Simulation summary

According to DFT-r2SCAN, Au2 Ba1 Y1 (P4/mmm, no. 123) has a bare Drude plasma energy of 4.53 eV, a minimum unscreened plasma energy over polarizations of 4.34 eV, a lowest plasmon frequency of 9.99 eV, a localised surface plasmon Q factor (−ε_1/ε_2) for 633 nm light of 0.29, a percentage of solar radiation absorbed by an opaque slab of 42 % and a luminous transmittance of a 10 nm thick film of 51 %. According to DFT-r2SCAN, Al4 Ba1 Rh1 (Pmma, no. 51) has a bare Drude plasma energy of 3.50 eV, a minimum unscreened plasma energy over polarizations of 2.97 eV, a lowest plasmon frequency of 12.62 eV, a percentage of solar radiation absorbed by an opaque slab of 47 %, a luminous transmittance of a 10 nm thick film of 26 % and a hyperbolic window width of 0.00 eV. According to DFT-r2SCAN, In1 N3 Sc4 (P6_3/mmc, no. 194) has a bare Drude plasma energy of 3.82 eV, a minimum unscreened plasma energy over polarizations of 0.92 eV, a lowest plasmon frequency of 13.22 eV, a localised surface plasmon Q factor (−ε_1/ε_2) for 633 nm light of 0.00, a percentage of solar radiation absorbed by an opaque slab of 53 % and a luminous transmittance of a 10 nm thick film of 50 %. According to DFT-r2SCAN, Cu3 Ni4 Si1 (I4/mmm, no. 139) has a bare Drude plasma energy of 5.43 eV, a minimum unscreened plasma energy over polarizations of 4.80 eV, a lowest plasmon frequency of 16.01 eV, a localised surface plasmon Q factor (−ε_1/ε_2) for 633 nm light of 0.52, a percentage of solar radiation absorbed by an opaque slab of 35 % and a luminous transmittance of a 10 nm thick film of 27 %. According to DFT-r2SCAN, Ag3 Sc2 Se6 Sn1 (C2/m, no. 12) has a bare Drude plasma energy of 1.83 eV, a minimum unscreened plasma energy over polarizations of 1.13 eV, a lowest plasmon frequency of 0.51 eV, an onset of interband transitions of 0.58 eV, a photon-energy span of the clear window above the plasmon of 0.07 eV and a percentage of solar radiation absorbed by an opaque slab of 67 %. At the DFT-r2SCAN level, Os1 Si3 Sm1 (I4mm, no. 107) shows a bare Drude plasma energy of 4.30 eV, a minimum unscreened plasma energy over polarizations of 3.89 eV, a lowest plasmon frequency of 18.25 eV, a percentage of solar radiation absorbed by an opaque slab of 44 %, a luminous transmittance of a 10 nm thick film of 18 % and a hyperbolic window width of 0.00 eV. According to DFT-r2SCAN, Al1 Ba2 Sn2 (C2/m, no. 12) has a bare Drude plasma energy of 2.31 eV, a minimum unscreened plasma energy over polarizations of 1.04 eV, a lowest plasmon frequency of 10.34 eV, a percentage of solar radiation absorbed by an opaque slab of 56 %, a luminous transmittance of a 10 nm thick film of 29 % and a hyperbolic window width of 0.43 eV. At the r2SCAN+rVV10 level, In1 Se3 Sn2 (Immm, no. 71) shows a bare Drude plasma energy of 3.37 eV, a minimum unscreened plasma energy over polarizations of 3.08 eV, a lowest plasmon frequency of 15.14 eV, an onset of interband transitions of 0.44 eV, a percentage of solar radiation absorbed by an opaque slab of 47 % and a luminous transmittance of a 10 nm thick film of 15 %. At the DFT-r2SCAN level, Cu2Ga3 (C2/c) shows a bare Drude plasma energy of 6.52 eV, a minimum unscreened plasma energy over polarizations of 6.28 eV, a lowest plasmon frequency of 14.44 eV, a localised surface plasmon Q factor (−ε_1/ε_2) for 633 nm light of 0.67, a percentage of solar radiation absorbed by an opaque slab of 24 % and a luminous transmittance of a 10 nm thick film of 14 %. According to DFT-r2SCAN, CaRu4P12 skutterudite has a bare Drude plasma energy of 1.87 eV, a lowest plasmon frequency of 21.77 eV, a percentage of solar radiation absorbed by an opaque slab of 61 %, a luminous transmittance of a 10 nm thick film of 40 % and an average interband dielectric loss factor ε″ over the 800–2500 nm band of 14. According to DFT-r2SCAN, Ba1 Ir2 Sn2 (I4/mmm, no. 139) has a bare Drude plasma energy of 4.50 eV, a minimum unscreened plasma energy over polarizations of 4.40 eV, a lowest plasmon frequency of 12.42 eV, a percentage of solar radiation absorbed by an opaque slab of 44 %, a luminous transmittance of a 10 nm thick film of 28 % and a hyperbolic window width of 0.00 eV. At the r2SCAN+rVV10 level, Ir1 P1 Sr2 (P2_1/m, no. 11) shows a bare Drude plasma energy of 1.68 eV, a minimum unscreened plasma energy over polarizations of 0.47 eV, a lowest plasmon frequency of 12.30 eV, a percentage of solar radiation absorbed by an opaque slab of 60 %, a luminous transmittance of a 10 nm thick film of 44 % and a hyperbolic window width of 0.00 eV. At the r2SCAN+rVV10 level, Ge3 Se1 Te4 Y8 (R-3m, no. 166) shows a bare Drude plasma energy of 3.30 eV, a minimum unscreened plasma energy over polarizations of 3.04 eV, a lowest plasmon frequency of 0.94 eV, a photon-energy span of the clear window above the plasmon of 0.00 eV, a percentage of solar radiation absorbed by an opaque slab of 63 % and a luminous transmittance of a 10 nm thick film of 43 %. According to DFT-r2SCAN, Cu1 Ga3 Y2 (Fmmm, no. 69) has a bare Drude plasma energy of 4.18 eV, a minimum unscreened plasma energy over polarizations of 3.91 eV, a lowest plasmon frequency of 14.10 eV, a localised surface plasmon Q factor (−ε_1/ε_2) for 633 nm light of 0.33, a percentage of solar radiation absorbed by an opaque slab of 45 % and a luminous transmittance of a 10 nm thick film of 40 %. At the DFT-r2SCAN level, B1 La1 Rh3 (Pm-3m, no. 221) shows a bare Drude plasma energy of 3.91 eV, a lowest plasmon frequency of 13.12 eV, a percentage of solar radiation absorbed by an opaque slab of 49 %, a luminous transmittance of a 10 nm thick film of 17 % and an average interband dielectric loss factor ε″ over the 800–2500 nm band of 13. At the DFT-r2SCAN level, Au4 Ni1 Zn2 (I4/mmm, no. 139) shows a bare Drude plasma energy of 3.60 eV, a minimum unscreened plasma energy over polarizations of 3.08 eV, a localised surface plasmon Q factor (−ε_1/ε_2) for 633 nm light of 0.63, a percentage of solar radiation absorbed by an opaque slab of 30 %, a luminous transmittance of a 10 nm thick film of 21 % and a hyperbolic window width of 0.00 eV.